UCdPbO6 (space group #65); r²SCAN (remark: no self-trapped carrier was found); energy gain on self-trapping of an excess electron 0.00 eV
Li2WO4·H2O (space group #4); r²SCAN; energy gain on self-trapping of an excess electron 1.29 eV; electron polaron level depth (E_CBM − ε_pol) 2.80 eV; depth of the self-trapped electron level on W 2.80 eV